hexagonal Mo2P3 [P-6m2, No. 187] by DFT (PBEsol) => lowest zone-centre optic mode frequency (negative when imaginary) 144.0 1/cm
L21-AlNi2Ti by HSE06 hybrid DFT => lowest zone-centre optic mode frequency (negative when imaginary) 75.56 1/cm
monoclinic Al2Cu2S2SeTe [Cm, No. 8], constrained to the Sc2Cu2S2TeSe lattice by DFT (PBEsol) => lowest zone-centre optic mode frequency (negative when imaginary) 33.76 1/cm
orthorhombic Ag2MoRu4W [Amm2, No. 38] by PET-OMAD-S (machine-learned potential) => lowest zone-centre optic mode frequency (negative when imaginary) 54.22 1/cm
tetragonal CaWO4 (calcium tungsten oxide) [I4_1/a, No. 88] by DFT (PBEsol) => lowest zone-centre optic mode frequency (negative when imaginary) 76.66 1/cm
rhombohedral GeSc4Se8Sn [R3m, No. 160] by MACE-MPA-0 (machine-learned potential) => lowest zone-centre optic mode frequency (negative when imaginary) 38.48 1/cm
rhombohedral Ge2SiSn2 [R3m, No. 160], at a pressure of 6 GPa by r2SCAN meta-GGA => lowest zone-centre optic mode frequency (negative when imaginary) 26.21 1/cm
NaIF2 [P63/mmc] by DFT (PBEsol) => lowest zone-centre optic mode frequency (negative when imaginary) -64.69 1/cm
hafnon (hafnium orthosilicate), +2% biaxial strain in (110), no Poisson relaxation by SevenNet-l3i5 (machine-learned potential) => lowest zone-centre optic mode frequency (negative when imaginary) 124.0 1/cm
rhombohedral H2HfTe [R-3m, No. 166] by r2SCAN+rVV10 => lowest zone-centre optic mode frequency (negative when imaginary) 37.44 1/cm
trigonal Ba3Bi2 [P-3m1, No. 164], constrained to the Sr3Bi2 lattice by HSE06 hybrid DFT => lowest zone-centre optic mode frequency (negative when imaginary) 54.11 1/cm
hexagonal Ga2GeRb2Si [P-6m2, No. 187], +3% biaxial strain parallel to (0001) by MACE-MPA-0 (machine-learned potential) => lowest zone-centre optic mode frequency (negative when imaginary) 41.96 1/cm
HgZn4S2Se3 [R3m] by MACE-MPA-0 (machine-learned potential) => lowest zone-centre optic mode frequency (negative when imaginary) 25.78 1/cm
trigonal Te (tellurium) [P3_121, No. 152], uniaxial [0001] strain of +1%, laterally clamped by r2SCAN meta-GGA => lowest zone-centre optic mode frequency (negative when imaginary) 79.61 1/cm
tetragonal AlIrMo6 [P4/mmm, No. 123] by DFT (PBEsol) => lowest zone-centre optic mode frequency (negative when imaginary) 99.89 1/cm
monoclinic CSi3 [Cm, No. 8] by DFT (PBEsol) => lowest zone-centre optic mode frequency (negative when imaginary) 108.8 1/cm
orthorhombic AlHg3Zn2 [Cmmm, No. 65] by r2SCAN meta-GGA => lowest zone-centre optic mode frequency (negative when imaginary) 21.77 1/cm
orthorhombic AlAs3BGa [C222_1, No. 20] by DFT (PBEsol) => lowest zone-centre optic mode frequency (negative when imaginary) 81.22 1/cm
trigonal PtSe3TeTi [P3m1, No. 156], constrained to the HfPtSe3Te lattice by rVV10 => lowest zone-centre optic mode frequency (negative when imaginary) 20.24 1/cm
monoclinic Al4S4SeTe [Cm, No. 8], -1.5% biaxial strain parallel to (100) by HSE06+D3(BJ) => lowest zone-centre optic mode frequency (negative when imaginary) 55.69 1/cm
monoclinic KSeO2F (potassium fluoroselenite) [P2_1/m, No. 11] by r2SCAN meta-GGA => lowest zone-centre optic mode frequency (negative when imaginary) 47.55 1/cm
tetragonal AsGeNi2Y [I4mm, No. 107] by HSE06 hybrid DFT => lowest zone-centre optic mode frequency (negative when imaginary) 88.24 1/cm
rhombohedral F6NiSc [R-3, No. 148], at a pressure of 3 GPa by DFT (PBEsol) (remark: doubtful) => lowest zone-centre optic mode frequency (negative when imaginary) -47.40 1/cm
B19 AuTi martensite, +0.5% biaxial strain parallel to (001) by EAM (force field) => lowest zone-centre optic mode frequency (negative when imaginary) 50.09 1/cm
tetragonal BaCaGa [I4mm, No. 107] by PET-OMAD-S (machine-learned potential) => lowest zone-centre optic mode frequency (negative when imaginary) 77.51 1/cm
rhombohedral F6FePb [R-3, No. 148], constrained to the FeSnF6 lattice by DFT (PBEsol) (remark: doubtful) => lowest zone-centre optic mode frequency (negative when imaginary) 86.85 1/cm
orthorhombic B4FeW [Immm, No. 71] by r2SCAN meta-GGA (remark: doubtful) => lowest zone-centre optic mode frequency (negative when imaginary) 104.9 1/cm
orthorhombic CdMgS2 [Pmn2_1, No. 31], uniaxial strain ∥ [001]: +2.4% by DFT (PBEsol) => lowest zone-centre optic mode frequency (negative when imaginary) 48.41 1/cm, direction-averaged optical dielectric constant 5.067, polarization-averaged long-wavelength refractive index 2.251
tetragonal IrRhSnTi [I-4m2, No. 119] by HISS => lowest zone-centre optic mode frequency (negative when imaginary) 123.5 1/cm
orthorhombic Cu2SnTe3 [Imm2, No. 44], +1.6% biaxial strain parallel to (001) by PET-MAD-S 1.6 (machine-learned potential) => lowest zone-centre optic mode frequency (negative when imaginary) 48.88 1/cm
monoclinic Pd2RuSi4Zr [Pm, No. 6] by MACE-MPA-0 (machine-learned potential) => lowest zone-centre optic mode frequency (negative when imaginary) 75.81 1/cm
orthorhombic InSc2Zr [Pmm2, No. 25] by DFT (PBEsol) => lowest zone-centre optic mode frequency (negative when imaginary) 97.80 1/cm, total EPC strength λ 0.287, electron mean free path at 300 K 4.745 nm